* orthorhombic FeCo3B2 in Fmm2: DFT-PBE volume of the unit cell 211.6 Å³, number of atoms in the cell 24
* orthorhombic Zn3SnO5 in Pmn2_1: r2SCAN+rVV10 unit cell volume 210.6 Å³, number of atoms in the cell 18
* orthorhombic HfGeSe3 in Pnma: r2SCAN+rVV10 volume of the conventional unit cell 519.8 Å³, number of atoms in the cell 20, volume per atom 25.99 Å³
* tetragonal YNiHgSi2 in I-4m2: SOGGA unit-cell volume (10 atoms) 167.7 Å³
* Ra2PdPt in P-3m1: DFT (r2SCAN) unit cell volume 131.1 Å³, number of formula units Z 1
* orthorhombic TiAl2Si in Cmcm: DFT (r2SCAN) unit cell volume (Z = 4) 244.6 Å³
* trigonal TaSi2C3 in P3m1: PET-OMAD-S (machine-learned potential) conventional cell volume (6 atoms) 69.60 Å³
* rhombohedral FrICl2 in R-3m: DFT (r2SCAN) unit cell volume (hexagonal axes) 451.1 Å³, number of formula units Z 3
* rhombohedral GeSbTe2 in R-3m: DFT (r2SCAN) volume of the unit cell (hexagonal axes, 12 atoms) 343.0 Å³
* orthorhombic NaGdTiO4 in Pbcm: r2SCAN+U cell volume 354.8 Å³, number of atoms in the cell 28
* orthorhombic MgHfTiZnAl4 in Pmm2: DFT (r2SCAN) cell volume V 132.0 Å³, number of atoms in the cell 8
* MgHgZn2Se4 in I-4: DFT (r2SCAN) unit cell volume (16 atoms) 402.3 Å³
* orthorhombic GdTc4Ge2 in Cmmm: DFT (r2SCAN) volume of the conventional unit cell 240.5 Å³, number of formula units Z 2
* trigonal In3GaSe3S in P3m1: PBE+D3(BJ) unit cell volume (8 atoms) 218.0 Å³
* BaMg2O3 in Immm: DFT (LDA) cell volume (12 atoms) 154.4 Å³
* KCuTe2 in I4/mmm: r2SCAN+rVV10 cell volume V (Z = 4) 459.0 Å³, volume per atom 28.69 Å³